With r²SCAN, quasi-harmonic to first order, at constant pressure, with the electrons' part, if any, we obtain for LiPRh2 (Fm-3m) a constant-pressure heat capacity C_p at room temperature computed with the r2SCAN functional of 90.4 J/(mol K). With a learned potential, harmonic, at constant volume, on a structure that the potential relaxed and DFT didn't, we obtain for W3BTe3 (P63/m) (element: Te) a harmonic heat capacity at 298 K by a learned potential of 159.6 J/(mol K). With PBEsol, we obtain for ordered MgTe0.5Se0.5 (Cm) an average high-frequency dielectric constant of 5.252, an isotropically averaged linear thermal expansion coefficient (TEC) at room temperature of 3.454 ppm/K, a mean Gruneisen parameter ⟨γ⟩ (300 K) of 0.324, an isobaric heat capacity at room temperature of 46.60 J/(mol K), a third-law entropy at 298.15 K of 72.96 J/(mol K) and an orientationally averaged refractive index in the long-wavelength limit of 2.292. Calculations on CuKLa2S3Se (Cmcm) (element: K) with PBEsol, harmonic, at constant volume yield a harmonic C_v(298 K) from PBEsol of 188.8 J/(mol K).